Ba4ZnAg2Al (Pmm2, no. 25) was studied in r2SCAN meta-GGA, where its volume of the unit cell equals 290.9 Å³ and its number of atoms in the cell equals 8.

Ru2CuNiAl4 (P4mm, no. 99) was studied in DFT (PBEsol), where its volume of the unit cell (Z = 1) equals 102.3 Å³.

Within HSE06 hybrid DFT, Ra2CuTeO6 (I4/mmm, no. 139) is found to have a volume of the unit cell (20 atoms) of 286.6 Å³ and a volume per atom of 14.33 Å³.

Sn2CGe (Cm, no. 8) was studied in PET-MAD-S 1.6 (machine-learned potential), where its volume of the unit cell (24 atoms) equals 521.6 Å³ and its volume per atom equals 21.73 Å³.

Li2MgSe2 (P-3m1, no. 164) was studied in r²SCAN+rVV10, where its volume of the unit cell (5 atoms) equals 92.45 Å³ and its volume per atom equals 18.49 Å³.

MgTiO3 (P4mm) was studied in SCAN, where its volume of the unit cell (5 atoms) equals 61.27 Å³.

Rb3MnFeSe4 (Cmm2, no. 35) was studied in r2SCAN meta-GGA, where its volume of the unit cell equals 600.8 Å³, its number of formula units Z equals 2 and its volume per atom equals 33.38 Å³.

K2VF7 (Imm2) was studied in r²SCAN+rVV10, where its volume of the unit cell equals 336.0 Å³ and its number of formula units Z equals 2.

Within rSCAN, GaAlSb2 (R3m, no. 160) is found to have a volume of the unit cell (hexagonal axes) of 350.9 Å³ and a number of atoms in the cell of 12.

LaYRu4Sb4 (C2/m, no. 12) was studied in DFT (PBE), where its volume of the unit cell equals 435.6 Å³, its number of formula units Z equals 2 and its volume per atom equals 21.78 Å³.

lithium zinc orthophosphate (I-4, no. 82) was studied in DFT (PBEsol), where its volume of the unit cell (14 atoms) equals 166.0 Å³.

Within DFT (PBEsol), Li2AuSn (F-43m, no. 216) is found to have a volume of the unit cell (16 atoms) of 266.9 Å³ and a volume per atom of 16.68 Å³.